DFT results

Task: estimate the r²SCAN+rVV10 result for a bismuth-for-niobium substitution (site 1 of 2) in trigonal ZrNb2MoS8 (space group P3m1, no. 156) (1 out of 6) (remark: doubtful: it includes the strain energy of another functional's geometry).
Answer: substitution energy E_sub 4.49 eV

Task: estimate the PET-OMAD-S (machine-learned potential) result for a silicon-for-copper substitution in infinite-layer CaCuO2 (1 out of 8).
Answer: substitution energy E_sub -4.53 eV

Q: What does LDA give for a lead-for-aluminum substitution in rhombohedral ordered In0.5Al0.5Sb (space group R3m, no. 160) (1 out of 7) (remark: doubtful: it includes the strain energy of another functional's geometry)?
A: The substitution energy E_sub is 1.05 eV.

Q: What does TM give for Ag substituting for Sn in Cu2ZnSnS4 (space group I-4) (1 in 4) (remark: doubtful: it includes the strain energy of another functional's geometry)?
A: The substitution energy E_sub is 2.05 eV.

Q: What does PET-OMat-S (machine-learned potential) give for a titanium-for-hafnium substitution (site 2 of 3) in orthorhombic Hf3TaN4 (space group Pmm2, no. 25) (1 out of 12)?
A: The substitution energy E_sub is 0.19 eV.

Task: estimate the r2SCAN result for a tungsten-for-niobium substitution in monoclinic Ta6Nb2CN3 (space group P2/m, no. 10) (1 out of 4).
Answer: substitution energy E_sub 1.33 eV

Task: estimate the LDA result for an yttrium-for-molybdenum substitution in 2H-MoTe2 (1 out of 8) (remark: doubtful: it includes the strain energy of another functional's geometry).
Answer: substitution energy E_sub -0.19 eV

Task: estimate the MS1 result for Mo substituting for Ta in TaNbAl2 (space group P4/mmm) (1 in 8) (remark: doubtful: it includes the strain energy of another functional's geometry).
Answer: substitution energy E_sub 0.32 eV

Q: What does r²SCAN+rVV10 give for a manganese-for-ruthenium substitution in orthorhombic Mg2RuH4 (space group Cmcm, no. 63) (1 out of 8)?
A: The substitution energy E_sub is 1.64 eV.

Task: estimate the PBEsol result for a bromine-for-selenium substitution (site 2 of 3) in trigonal ordered W0.25Mo0.75Se0.75Te1.25 (space group P3m1, no. 156) (1 out of 9) (remark: doubtful: it includes the strain energy of another functional's geometry).
Answer: substitution energy E_sub 0.79 eV

Q: What does r²SCAN+SOC give for a tin-for-indium substitution in tetragonal PdZnIn4 (space group P4/mmm, no. 123) (1 out of 16) (remark: doubtful: it includes the strain energy of another functional's geometry)?
A: The substitution energy E_sub is 0.20 eV.

Task: estimate the r²SCAN+D3(BJ)-ATM result for Cd substituting for Ga in Ag2GaBO4 (space group I-4) (1 in 5).
Answer: substitution energy E_sub 3.46 eV

Q: What does AM05 give for a tellurium-for-silicon substitution in cubic BaSi2 (1 out of 16)?
A: The substitution energy E_sub is 0.03 eV.

Task: estimate the r²SCAN+SOC result for a fluorine-for-boron substitution in tetragonal V3B2 (space group P4/mbm, no. 127) (1 out of 12).
Answer: substitution energy E_sub 0.91 eV

Q: What does r²SCAN-L give for As substituting for O (site 3 of 3) in ZrSi2O6 (space group C2/c) (1 in 24) (remark: doubtful: it includes the strain energy of another functional's geometry)?
A: The substitution energy E_sub is 6.66 eV.

Q: What does PET-OMat-S (machine-learned potential) give for an erbium-for-silicon substitution in alpha-quartz SiO2 (space group P3_221, no. 154) (1 out of 9)?
A: The substitution energy E_sub is 1.29 eV.